First-principles data

MgZnSe2 [P-4m2] / r2SCAN+rVV10 and r2SCAN / highest thickness-shear piezoelectric coupling K²: 1.4 % / max. e31,f (clamped film): 0.18 C/m² / energy-harvesting figure of merit FOM_max: 0.4 GPa
Bi12TiO20 [I23] / r²SCAN / highest thickness-shear piezoelectric coupling K²: 15.2 % / max. e31,f (clamped film): 1.75 C/m² / energy-harvesting figure of merit FOM_max: 7.7 GPa
GaCrSbO6 [P42nm] / r2SCAN+U and HSE06 / highest thickness-shear piezoelectric coupling K²: 0.3 % / max. e31,f (clamped film): 0.30 C/m² / energy-harvesting figure of merit FOM_max: 0.48 GPa
In2AsP [I-42d] / r2SCAN+rVV10 and r2SCAN / highest thickness-shear piezoelectric coupling K²: 0.0 % / max. e31,f (clamped film): 0.02 C/m² / energy-harvesting figure of merit FOM_max: 0 GPa
Hf3Pd4Bi2Sb2 [I-42m] / r²SCAN / highest thickness-shear piezoelectric coupling K²: 0.1 % / max. e31,f (clamped film): 0.13 C/m² / energy-harvesting figure of merit FOM_max: 0.09 GPa
molybdenum(VI) oxide [Pc] / r²SCAN / highest thickness-shear piezoelectric coupling K²: 85.6 % / max. e31,f (clamped film): 6.45 C/m² / energy-harvesting figure of merit FOM_max: 50.8 GPa
Ag2CdGeS4 [Pmn21] / r²SCAN / highest thickness-shear piezoelectric coupling K²: 5.7 % / max. e31,f (clamped film): 0.47 C/m² / energy-harvesting figure of merit FOM_max: 2.5 GPa
Ga5P3Se2S [Pmm2] / r²SCAN / highest thickness-shear piezoelectric coupling K²: 1.0 % / max. e31,f (clamped film): 0.17 C/m² / energy-harvesting figure of merit FOM_max: 0.32 GPa
BaSrZnN2 [I4mm] / r²SCAN / highest thickness-shear piezoelectric coupling K²: 1.9 % / max. e31,f (clamped film): 0.52 C/m² / energy-harvesting figure of merit FOM_max: 1.7 GPa
TaMnIrAl [F-43m] / r²SCAN / highest thickness-shear piezoelectric coupling K²: 2.2 % / max. e31,f (clamped film): 1.26 C/m² / energy-harvesting figure of merit FOM_max: 3.8 GPa
zinc oxide [P6_3mc] / r²SCAN / highest thickness-shear piezoelectric coupling K²: 11.1 % / max. e31,f (clamped film): 1.10 C/m² / energy-harvesting figure of merit FOM_max: 13.6 GPa
wurtzite-stannite Li2CdGeS4 / r²SCAN / highest thickness-shear piezoelectric coupling K²: 3.7 % / max. e31,f (clamped film): 0.32 C/m² / energy-harvesting figure of merit FOM_max: 1.4 GPa
Ag2HgSiTe3Se [Cm] / r2SCAN+rVV10 and r2SCAN / highest thickness-shear piezoelectric coupling K²: 18.7 % / max. e31,f (clamped film): 0.81 C/m² / energy-harvesting figure of merit FOM_max: 4.9 GPa
Ag5PS4Cl2 [Amm2] / r²SCAN / highest thickness-shear piezoelectric coupling K²: 16.2 % / max. e31,f (clamped film): 0.51 C/m² / energy-harvesting figure of merit FOM_max: 2.8 GPa
ZnBeS2 [P-4m2] / r²SCAN / highest thickness-shear piezoelectric coupling K²: 0.0 % / max. e31,f (clamped film): 0.03 C/m² / energy-harvesting figure of merit FOM_max: 0.02 GPa
AgCuGa2Te2Se2 [C2] / r2SCAN+rVV10 and r2SCAN / highest thickness-shear piezoelectric coupling K²: 0.1 % / max. e31,f (clamped film): 0.08 C/m² / energy-harvesting figure of merit FOM_max: 0.1 GPa